{"formula": "ordered SnTe0.8Se0.2", "sg": "I4/mmm", "xc": "r2SCAN+rVV10", "−ε1/ε2 at 633 nm": 0.36, "solar absorptivity of the opaque material [%]": 32, "luminous transmittance of a 10 nm thick film [%]": 11, "hyperbolic bandwidth [eV]": 0.00, "interband ε2 averaged over 800–2500 nm": 42}